Calculated properties

- monoclinic In<sub>2</sub>Nb<sub>3</sub>Cl<sub>9</sub> (C2/m, monoclinic): DFT-r2SCAN unit cell volume (56 atoms) 1470 Å³
- rhombohedral Cd<sub>3</sub>HgSeTe<sub>3</sub> (R3m, rhombohedral): PET-OMat-S (machine-learned potential) unit cell volume (hexagonal axes) 836.5 Å³, number of formula units Z 3, volume per atom 34.85 Å³
- cubic NiFe (Pm-3m, cubic): mBEEF unit cell volume 22.77 Å³, number of formula units Z 1
- perovskite CeTaN<sub>3</sub> (Pnma, orthorhombic): B3LYP unit cell volume (20 atoms) 257.0 Å³, volume per atom 12.85 Å³
- YC (P21/c): r2SCAN+rVV10 unit cell volume 1366 Å³, number of atoms in the cell 80, volume per atom 17.07 Å³
- orthorhombic SnZnSSe (Pmc2<sub>1</sub>, orthorhombic): rVV10 unit-cell volume 220.0 Å³, number of atoms in the cell 8
- Ru3P2 (P-3m1): PET-OMAD-S (machine-learned potential) unit cell volume (Z = 1) 67.44 Å³
- trigonal HfNbRu<sub>2</sub>N<sub>4</sub> (P3m1, trigonal): SevenNet-l3i5 (machine-learned potential) conventional cell volume (8 atoms) 108.6 Å³
- hexagonal PbSnBi<sub>2</sub> (P-6m2, hexagonal): PET-MAD-S 1.6 (machine-learned potential) unit cell volume (4 atoms) 159.9 Å³
- monoclinic ZrNF (P2<sub>1</sub>/m, monoclinic): r2SCAN+rVV10 unit-cell volume 75.90 Å³, number of atoms in the cell 6
- tetragonal PdCl<sub>4</sub> (I4<sub>1</sub>md, tetragonal): DFT-HSE06 unit cell volume (Z = 4) 477.2 Å³
- tetragonal OsBe<sub>15</sub>Sn<sub>16</sub>As<sub>32</sub> (P-4, tetragonal): DFT-r2SCAN unit cell volume (64 atoms) 1435 Å³
- orthorhombic Ti<sub>2</sub>TaP (Cmcm, orthorhombic): DFT-PBEsol cell volume V (16 atoms) 241.4 Å³
- Zn3CdHgSeTe4 (Pm): DFT-PBEsol unit cell volume 586.0 Å³, number of atoms in the cell 20, volume per atom 29.30 Å³
- B8Se12S3I6 (P21/m): DFT-r2SCAN unit cell volume (Z = 2) 1795 Å³
- triclinic CuNbO<sub>3</sub>F (P-1, triclinic): r2SCANh volume of the conventional unit cell (12 atoms) 149.0 Å³, volume per atom 12.42 Å³
- 1T-TiTe<sub>2</sub> (P-3m1, trigonal): optB86b-vdW cell volume (3 atoms) 79.44 Å³, volume per atom 26.48 Å³
- trigonal Sr<sub>9</sub>Dy<sub>4</sub>Ga<sub>2</sub>O<sub>18</sub> (P-3c1, trigonal): DFT-HSE06 volume of the conventional unit cell 974.2 Å³, number of formula units Z 2, volume per atom 14.76 Å³
- NaNCO (R3m): DFT-r2SCAN cell volume (hexagonal axes) 167.2 Å³, number of formula units Z 3
- CuAu-ordered GaAlAs<sub>2</sub> (P-4m2, tetragonal): DFT-PBEsol cell volume 93.54 Å³, number of formula units Z 1
- triclinic ordered Sn<sub>0.75</sub>Ge<sub>0.25</sub>O (P1, triclinic): r2SCAN+rVV10 volume of the unit cell (8 atoms) 145.0 Å³, volume per atom 18.12 Å³
- monoclinic SrCaCd<sub>4</sub>P<sub>4</sub> (C2/m, monoclinic): DFT-PBEsol volume of the unit cell 449.4 Å³, number of formula units Z 2, volume per atom 22.47 Å³
- hexagonal LaZnAsN (P6<sub>3</sub>mc, hexagonal): PET-OMAD-S (machine-learned potential) volume of the conventional unit cell 162.6 Å³, number of formula units Z 2
- orthorhombic RhCu<sub>5</sub> (Cmmm, orthorhombic): OFR2 unit cell volume (Z = 2) 141.3 Å³, volume per atom 11.78 Å³